DFT results

According to r²SCAN, La2Pt2Zn15 (R-3m) has an energy above hull of 35 meV/atom, a cohesive energy of 2.58 eV/atom, a states at Fermi level of 0.36 per eV per atom, an unenhanced Sommerfeld coefficient of 16.1 mJ/(mol K²), a density of 8.81 g/cm³ and a formation energy with spin-orbit coupling of -0.401 eV/atom.

At the r²SCAN level, LaNi4P3 (P4/mmm, tetragonal) shows an energy above hull of 57 meV/atom, a cohesive energy of 4.92 eV/atom, a states at Fermi level of 0.78 per eV per atom, an unenhanced Sommerfeld coefficient of 14.80 mJ/(mol K²) and a density of 6.63 g/cm³.

According to r²SCAN, Y3ScO (Pm-3m, cubic) has an energy above hull of 97 meV/atom, a cohesive energy of 5.04 eV/atom, a states at Fermi level of 0.87 per eV per atom, an unenhanced Sommerfeld coefficient of 10.25 mJ/(mol K²) and a density of 4.64 g/cm³.

At the r²SCAN level, Y5Ga2Bi (I4/mcm, tetragonal) shows an energy above hull of 5 meV/atom, a cohesive energy of 4.28 eV/atom, a states at Fermi level of 0.71 per eV per atom, an unenhanced Sommerfeld coefficient of 13.44 mJ/(mol K²), a density of 6.07 g/cm³ and a formation energy with spin-orbit coupling of -0.698 eV/atom.

At the r²SCAN level, Mg2Ru12P7 (P-6, hexagonal) shows an energy above hull of 7 meV/atom, a cohesive energy of 5.46 eV/atom, a states at Fermi level of 0.39 per eV per atom, an unenhanced Sommerfeld coefficient of 19.1 mJ/(mol K²) and a density of 8.45 g/cm³.

According to r²SCAN, MnCu4Zn3 (R-3m, rhombohedral) has an energy above hull of 22 meV/atom, a cohesive energy of 2.99 eV/atom, a states at Fermi level of 0.34 per eV per atom, an unenhanced Sommerfeld coefficient of 6.40 mJ/(mol K²) and a density of 8.29 g/cm³.

According to r²SCAN+rVV10, Cs2Au2UTe4 (C2/m, monoclinic) has an energy above hull of 23 meV/atom, a cohesive energy of 3.68 eV/atom, a states at Fermi level of 0.28 per eV per atom, an unenhanced Sommerfeld coefficient of 5.94 mJ/(mol K²), a density of 7.09 g/cm³ and a formation energy with spin-orbit coupling of -0.877 eV/atom.

According to r²SCAN, Ba3Pt7B2 (R-3m, rhombohedral) has an energy above hull of 0.0 meV/atom, a cohesive energy of 5.61 eV/atom, a states at Fermi level of 0.21 per eV per atom, an unenhanced Sommerfeld coefficient of 5.9 mJ/(mol K²), a density of 13.44 g/cm³ and a formation energy with spin-orbit coupling of -0.720 eV/atom.